Compound; Symmetry; Case; Theory; Remark; Work function Φ [eV]
C15 NpOs2; -; (100) surface plane, top layer half a layer of Os, then Np; r²SCAN; -; 3.32
hexagonal BaFe2H6; P6/mmm, #191; (10-11) surface plane, 6.2 Å film; PBEsol; -; 3.29
tetragonal Ta2Ru; I4/mmm, #139; (116) surface plane; PBEsol; -; 4.13
Sr3CaIr2O9; P21/c; (101) surface, ending in O over Sr3O; r²SCAN; -; 3.02
orthorhombic Ca2MgNi2; Immm, #71; (001) surface plane, top layer Ca, then MgNi2; r²SCAN; -; 2.41
ZrSnS2Se2; -; sheet, -1% biaxial strain in its plane; PBEsol; doubtful; 6.01
monoclinic Cu5Sn2Te7; C2, #5; (001) surface plane, top layer Te, then Cu; r²SCAN+rVV10; -; 5.25
orthorhombic YMoN2; Pnma, #62; (012) surface plane; r²SCAN; -; 3.66
tetragonal BaRh2Ga2; I4/mmm, #139; (001) surface plane; r²SCAN; -; 1.69
hexagonal Sr5Mg; P-62m, #189; (10-10) surface plane, 12.1 Å film; r²SCAN; -; 2.57
monoclinic Cu2ZnSnTe3Se; Cm, #8; (110) surface plane, top layer half a layer of Te, then Zn; r²SCAN+rVV10; -; 5.08
cubic MnCo3; Fm-3m, #225; (110) surface plane; r²SCAN; -; 4.90